- IrLiMg (space group No. 194): PBEsol magnetic moment per atom 0.00 Bohr magnetons per atom
- FO₃PSn (space group No. 147): r2SCAN+rVV10 magnetic moment per atom 0.00 Bohr magnetons per atom
- In₂Mg₃Na (space group No. 123): r²SCAN magnetic moment per atom 0.00 Bohr magnetons per atom
- F₇NNb₂ (space group No. 46): r2SCAN+D4 magnetic moment per atom 0.00 Bohr magnetons per atom
- TlYO3 (space group R-3): r²SCAN magnetic moment per atom 0.00 Bohr magnetons per atom
- GeTe₃Tl₂ (space group No. 14): r2SCAN+rVV10 magnetic moment per atom 0.00 Bohr magnetons per atom
- Fe₁₂GaN₄ (space group No. 204): r²SCAN magnetic moment per atom 0.66 Bohr magnetons per atom
- La₄PdTl₁₂ (space group No. 139): r²SCAN magnetic moment per atom 0.00 Bohr magnetons per atom
- SeTl₂ (space group No. 164): vdW-DF-cx magnetic moment per atom 0.00 Bohr magnetons per atom
- Cs₂Fe₅O₈ (space group No. 156): r2SCAN+rVV10 magnetic moment per atom 0.00 Bohr magnetons per atom
- Al₂AsCuN₄ (space group No. 82): r2SCANh magnetic moment per atom 0.00 Bohr magnetons per atom
- AlLaMoO₆ (space group No. 149): r²SCAN magnetic moment per atom 0.00 Bohr magnetons per atom